First-principles data

La2MgPtO6 [P21/c] was studied in r2SCAN, where its lattice vibrational entropy at 50 K equals 15 J/(mol K), its lattice vibrational entropy at 100 K equals 56 J/(mol K), its lattice vibrational entropy at 200 K equals 141 J/(mol K), its lattice vibrational entropy at 298 K equals 213 J/(mol K), its lattice vibrational entropy at 600 K equals 366 J/(mol K) and its lattice vibrational entropy at 1000 K equals 488 J/(mol K).
orthorhombic Al₈Pd₃Sr₃ [Immm, no. 71] was studied in r2SCAN, where its E_hull equals 77 meV per atom, its cohesive energy (E_coh) equals 3.85 eV per atom, its DOS at the Fermi level equals 0.28 per eV per atom, its bare electronic specific heat coefficient γ equals 9.2 mJ/(mol K²) and its theoretical density equals 4.42 g/cm3.
Within r2SCAN, orthorhombic IrRu₃O₈ [Immm, no. 71] is found to have an equilibrium volume at 300 K of 10.59 Å^3/atom, a mass density at 300 K of 8.15 g/cm3, a static bulk modulus of 265 GPa, a bulk modulus of elasticity at 0 K of 258 GPa, a bulk modulus of elasticity at 300 K of 256 GPa and a heat capacity Cp at 300 K of 216 J/(mol K).
Within PBEsol+DMFT, TiRhCoCu [Pmmm] is found to have a Sommerfeld coefficient γ of 23.152 mJ/(mol K²).
tetragonal Sn₄Cu₉Sr [I4/mcm, no. 140] was studied in r2SCAN, where its E_hull equals 0.0 meV per atom, its cohesive energy (E_coh) equals 3.71 eV per atom, its DOS at the Fermi level equals 0.18 per eV per atom, its bare electronic specific heat coefficient γ equals 6.2 mJ/(mol K²), its theoretical density equals 8.18 g/cm3 and its formation energy with SOC equals -0.146 eV per atom.
Within r2SCAN, monoclinic Ga₂Zn₈Au [C2/m, no. 12] is found to have an E_hull of 58 meV per atom, a cohesive energy (E_coh) of 1.90 eV per atom, a DOS at the Fermi level of 0.25 per eV per atom, a bare electronic specific heat coefficient γ of 6.6 mJ/(mol K²), a theoretical density of 8.06 g/cm3 and a formation energy with SOC of -0.014 eV per atom.
Within r²SCAN+rVV10, orthorhombic ZnCdSe₂ [Pmn2₁, no. 31] is found to have a lattice vibrational entropy at 50 K of 26.8 J/(mol K), a lattice vibrational entropy at 100 K of 64.8 J/(mol K), a lattice vibrational entropy at 200 K of 121.6 J/(mol K), a lattice vibrational entropy at 298 K of 158.8 J/(mol K), a lattice vibrational entropy at 600 K of 226.8 J/(mol K) and a lattice vibrational entropy at 1000 K of 277.6 J/(mol K).
orthorhombic Hf₂CeLiN₄ [Cmcm, no. 63] was studied in r2SCAN, where its E_hull equals 4 meV per atom, its cohesive energy (E_coh) equals 6.43 eV per atom, its DOS at the Fermi level equals 0.21 per eV per atom, its bare electronic specific heat coefficient γ equals 4.00 mJ/(mol K²), its theoretical density equals 9.72 g/cm3 and its formation energy with SOC equals -1.754 eV per atom.